compound; symmetry; theory; optical reflectivity R at 450 nm [%]; optical reflectivity R at 550 nm [%]; optical reflectivity R at 633 nm [%]; optical reflectivity R at 650 nm [%]
LaAg₂Zn₉; R3̄m; r2SCAN meta-GGA; 67; 68; 67; 67
Y₆PtP₂Se₃; C2/m; r2SCAN meta-GGA; 25; 20; 22; 22